Calculated properties

* Ba2LaCu2NbO8 (space group I4/mcm): r2SCAN+U V_zz at the Ba nucleus -1.77 ×10²¹ V/m², Ba quadrupolar asymmetry parameter η_Q 0.53, modulus of the barium nuclear quadrupole coupling e²Qq/h 10.1 MHz, Ba NQR frequency ν_NQR (highest line) 5.28 MHz, V_zz at the La nucleus -8.81 ×10²¹ V/m², La quadrupolar asymmetry parameter η_Q 0.00
* CuC4NH3I (space group P-1): r2SCAN+rVV10 V_zz at the Cu nucleus -5.54 ×10²¹ V/m², Cu quadrupolar asymmetry parameter η_Q 0.12, modulus of the copper nuclear quadrupole coupling e²Qq/h 29.5 MHz, Cu NQR frequency ν_NQR (highest line) 14.8 MHz, V_zz at the N nucleus -6.26 ×10²¹ V/m², N quadrupolar asymmetry parameter η_Q 0.04
* ScCoSn (space group P-62m): DFT-r2SCAN V_zz at the Sc nucleus 1.21 ×10²¹ V/m², Sc quadrupolar asymmetry parameter η_Q 0.32, modulus of the scandium nuclear quadrupole coupling e²Qq/h 6.46 MHz, Sc NQR frequency ν_NQR (highest line) 1.37 MHz, V_zz at the Sn nucleus 14.8 ×10²¹ V/m², Sn quadrupolar asymmetry parameter η_Q 0.41
* MgIrCuZn (space group Pmmm): DFT-r2SCAN V_zz at the Mg nucleus 1.94 ×10²¹ V/m², Mg quadrupolar asymmetry parameter η_Q 0.15, modulus of the magnesium nuclear quadrupole coupling e²Qq/h 9.33 MHz, Mg NQR frequency ν_NQR (highest line) 2.79 MHz, V_zz at the Cu nucleus 6.20 ×10²¹ V/m², Cu quadrupolar asymmetry parameter η_Q 0.02